Simulation summary

r2SCANh predicts that monoclinic CuNbO₃ (C2/m) has a volume of the unit cell (40 atoms) of 547.6 Å³.

DFT (PBEsol) predicts that monoclinic TiTa₃C (P2₁/m) has a unit cell volume of 1202 Å³, a number of atoms in the cell of 80 and a volume per atom of 15.03 Å³.

r2SCAN meta-GGA predicts that monoclinic Co₄Al₂Si₃Ge (Cm) has a unit cell volume of 246.0 Å³, a number of atoms in the cell of 20 and a volume per atom of 12.30 Å³.

r2SCAN meta-GGA predicts that tetragonal Be₂SeTe (I4̄2d) has a volume of the unit cell (16 atoms) of 317.7 Å³ and a volume per atom of 19.86 Å³.

r2SCAN meta-GGA predicts that cubic dicalcium silicide (Fm3̄m) has a cell volume (Z = 4) of 367.1 Å³.

HSE06 hybrid DFT predicts that Ca2PtCu3 (R-3m) has a unit cell volume (hexagonal axes) of 322.1 Å³ and a number of atoms in the cell of 18.

r2SCAN meta-GGA gives cubic LiNiIrSi (F4̄3m) a unit cell volume of 179.8 Å³, a number of atoms in the cell of 16 and a volume per atom of 11.24 Å³.

r2SCAN+D3(BJ) gives trigonal Mg₆TeSe₅ (P31m) a unit cell volume (Z = 1) of 322.2 Å³ and a volume per atom of 26.85 Å³.

r2SCAN meta-GGA predicts that cubic elemental iron (Fm3̄m) (remark: doubtful) has a conventional cell volume (4 atoms) of 39.74 Å³ and a volume per atom of 9.934 Å³.

r2SCAN+rVV10 gives monoclinic C₄H₆N₁₁NaO₂ (C2/c) a conventional cell volume (96 atoms) of 974.4 Å³.

r2SCAN meta-GGA gives tetragonal ScNiBi₂ (P4/nmm) a volume of the conventional unit cell (Z = 2) of 178.6 Å³.

DFT (PBEsol) gives PbHgSe2 (R-3m) a unit-cell volume (hexagonal axes) of 305.4 Å³ and a number of formula units Z of 3.

r2SCAN+rVV10 predicts that Pd3InSn2 (P4mm) has a unit cell volume of 111.9 Å³ and a number of atoms in the cell of 6.

r2SCAN meta-GGA gives triclinic K₄CaP₁₄ (P1) a unit cell volume of 564.7 Å³ and a number of formula units Z of 1.

r2SCAN meta-GGA gives Sc3GaS (Cmcm) a unit cell volume of 402.0 Å³, a number of formula units Z of 4 and a volume per atom of 20.10 Å³.

HSE06 hybrid DFT predicts that Ca2SeF2 (I4/mmm) has a unit-cell volume of 177.2 Å³ and a number of formula units Z of 2.